According to r2SCAN, a Mg_Na center in NaTlO2 [No. 141] (site fraction 1/8) has a cell parameter a of 4.740 angstrom, a unit cell dimension c of 9.406 angstrom, a ⟨d_NN⟩ (dopant site, 6-fold coordination) of 2.217 angstrom and a ΔV/V (per-atom volumes) of -1.588 %. At the r2SCAN level, GaAl3 [No. 12] (remark: doubtful: two programs disagree under PBEsol) shows a cell parameter a of 9.447 angstrom. At the r2SCAN level, RuRhCo2Al4 [No. 139] (-0.75% (001) biaxial strain) shows a cell parameter a of 4.091 angstrom, a unit cell dimension c of 11.63 angstrom, a density of 7.333 g/cm³, an average distance from each atom to its closest neighbor of 2.495 angstrom, a shortest Ru nearest-neighbour distance of 2.539 angstrom and a longest Ru bond length in the first coordination shell of 2.539 angstrom. At the r2SCAN level, Cd4ZnS5 [No. 160] (+0.8% (0001) biaxial strain) shows a cell parameter a of 4.114 angstrom, a unit cell dimension c of 50.07 angstrom, a density of 4.584 g/cm³, an average distance from each atom to its closest neighbor of 2.487 angstrom, a shortest Cd nearest-neighbour distance of 2.533 angstrom and a longest Cd bond length in the first coordination shell of 2.548 angstrom.